First-principles data

BO4Sb (space group I41/amd), absolute temperature 600 K; r2SCAN; lattice thermal conductivity along the a axis: 9.9 W m-1 K-1; lattice thermal conductivity κl in the b direction: 9.9 W m-1 K-1; κL along c: 12 W m-1 K-1
double perovskite CaIrO6Sr2, absolute temperature 600 K; r2SCAN; lattice thermal conductivity along the a axis: 1.6 W m-1 K-1; lattice thermal conductivity κl in the b direction: 1.5 W m-1 K-1; κL along c: 1.8 W m-1 K-1
CrVO4-type indium phosphate (space group Cmcm), absolute temperature 300 K; r2SCAN; lattice thermal conductivity along the a axis: 14 W m-1 K-1; lattice thermal conductivity κl in the b direction: 7.6 W m-1 K-1; κL along c: 9.4 W m-1 K-1
scheelite SrWO4 (space group I41/a), at 600 K; r2SCAN; lattice thermal conductivity (kL): 1.7 W m-1 K-1; monoisotopic lattice thermal conductivity: 1.7 W m-1 K-1; phonon thermal conductivity for a grain size of 100 nm: 1.5 W m-1 K-1; lattice thermal diffusivity: 0.67 mm²/s; constant-volume volumetric heat capacity ρc_v: 2.58 MJ/(m³ K); anharmonic phonon linewidth as a percentage of phonon frequency (weighted by heat capacity): 4.6
BaGeO6Te (space group P-6c2), absolute temperature 600 K; r2SCAN; lattice thermal conductivity along the a axis: 5.7 W m-1 K-1; lattice thermal conductivity κl in the b direction: 5.7 W m-1 K-1; κL along c: 2.9 W m-1 K-1
AlCrO6Pd (space group P42nm), absolute temperature 300 K; r2SCAN; lattice thermal conductivity (kL): 27 W m-1 K-1; monoisotopic lattice thermal conductivity: 28 W m-1 K-1; phonon thermal conductivity for a grain size of 100 nm: 14 W m-1 K-1; lattice thermal diffusivity: 9.2 mm²/s; constant-volume volumetric heat capacity ρc_v: 2.99 MJ/(m³ K); anharmonic phonon linewidth as a percentage of phonon frequency (weighted by heat capacity): 0.81
AsGa3Se3 (space group Cm), absolute temperature 300 K; r²SCAN+rVV10; lattice thermal conductivity along the a axis: 6.5 W m-1 K-1; lattice thermal conductivity κl in the b direction: 12 W m-1 K-1; κL along c: 6.0 W m-1 K-1
yttrium tetraboride (YB4) (space group P4/mbm), absolute temperature 600 K; r2SCAN (remark: metallic, and in good metals electrons carry most of the heat; by r2SCAN, their part is 39 W/(m K) at 300 K; the lattice part leaves out scattering by electrons, so may be too high); lattice thermal conductivity along the a axis: 17 W m-1 K-1; lattice thermal conductivity κl in the b direction: 17 W m-1 K-1; κL along c: 18 W m-1 K-1